First-principles data

Sr-Mg-In-Pd compound SrMgIn₄Pd₂ (Immm, #71) by LDA -> cell volume V 350.8 Å³, number of atoms in the cell 16
Ga₃AlAs₃Sb (Cm, #8) by r²SCAN -> conventional cell volume 388.6 Å³, number of formula units Z 2
Ruddlesden-Popper Ba₂ZrS₄ by r2SCAN+rVV10 -> volume of the unit cell 387.7 Å³, number of formula units Z 2
Au-Zn-Ga compound Au₆Zn₈Ga (R3̄, #148) by r²SCAN -> unit-cell volume (hexagonal axes, 45 atoms) 776.2 Å³
La-Y-Ir-Pt compound LaYIr₃Pt (R3̄m, #166) by r²SCAN -> cell volume (hexagonal axes, Z = 6) 671.0 Å³
Ba₃In₂Sn₂Br₂ (barium indium tin bromide) (P6₃/mmc, #194) by GGA-PBEsol -> unit cell volume 616.9 Å³, number of atoms in the cell 18
In6N3As2Sb (Cm) by r²SCAN -> volume of the conventional unit cell 531.0 Å³, number of formula units Z 2
Mg2PbSe2S (C2/m) by revTPSS -> unit cell volume 267.4 Å³, number of formula units Z 2